Simulation summary

NbS2Cl2 (space group C2/m, #12)
functional: r2SCAN+D4
smallest separation ΔE_min to the next band for near-edge hole states: 0.88 eV
minimum eigenvalue of the hole effective-mass tensor: 1.10 m0
maximum eigenvalue of the hole effective-mass tensor: 11.68 m0
splitting between the top two valence bands at the VBM: 1.14 eV
mean in-plane effective mass of holes m_h*: 4.17 m0

BiCdAsBr2 (space group P3m1)
functional: r2SCAN+D4
smallest separation ΔE_min to the next band for near-edge hole states: 0.00 eV
minimum eigenvalue of the hole effective-mass tensor: 0.71 m0
maximum eigenvalue of the hole effective-mass tensor: 0.75 m0
splitting between the top two valence bands at the VBM: 0.00 eV
mean in-plane effective mass of holes m_h*: 0.71 m0

GaGe2As (space group R3m)
functional: r2SCAN+D4
smallest separation ΔE_min to the next band for near-edge hole states: 0.00 eV
minimum eigenvalue of the hole effective-mass tensor: 0.23 m0
maximum eigenvalue of the hole effective-mass tensor: 0.53 m0
splitting between the top two valence bands at the VBM: 0.00 eV
average effective mass of the heavier carrier: 0.29 m0
e–h directional contrast: 3.2

MnNiBi2O6 (space group R3, #146)
functional: r2SCAN+U
smallest separation ΔE_min to the next band for near-edge hole states: 0.15 eV
minimum eigenvalue of the hole effective-mass tensor: 2.27 m0
maximum eigenvalue of the hole effective-mass tensor: 3.41 m0
splitting between the top two valence bands at the VBM: 0.28 eV